CeB2C (R-3m); time-dependent LDA; main peak of electron energy loss by TDDFT 31.0 eV